crystal, symmetry, method, electron DP constant [eV]
Mg₂TeSe, R3m, "strained cells' levels (r2SCAN, without spin-orbit coupling)", 2.3
Li₃N, P6₃/mmc, "strained cells' levels (r2SCAN, without spin-orbit coupling)", 2.2